Ni3FeO4 (Cmmm) by r²SCAN+U → total magnetization per formula unit 0.00 Bohr magnetons
TiAgAu2P5 (Pm, #6) by r²SCAN+rVV10 → total magnetization per formula unit 0.00 Bohr magnetons